Calculated properties

formula	symmetry	case	theory	remark	density of states within about 0.2 eV of the Fermi energy [states/eV per atom]
rhombohedral Cu₃Ni₃Sc₂	R32	-	TPSS	-	0.591
Ti2Sn	I4/mmm	(001) surface, 4.5 Å film	DFT-r2SCAN	-	1.566
(10-10)-oriented hexagonal CuNiSr₂ surface	P6₃/mmc	3.6 Å film	r2SCAN+rVV10	-	0.644
(11-20)-oriented trigonal Ni₂RuW₂Si₄ surface	P3m1	3.9 Å film	r2SCAN+rVV10	doubtful: the average over energy may be far from the value at the Fermi level itself, and can even change the other way	0.640